DFT results

| crystal | case | theory | remark | formation energy with Fermi level at valence band top (charge +1) [eV] | formation energy with Fermi level at valence band top (charge 0) [eV] | formation energy with Fermi level at valence band top (charge -1) [eV] |
|---|---|---|---|---|---|---|
| wurtzite-derived Mg$_2$SbN$_3$ | N self-interstitial ($\mathrm{N_{i}}$), chemical potentials set by the host's decomposition products | r2SCAN with HSE06 band edges | further charges may be stable | 2.31 | 3.39 | 5.81 |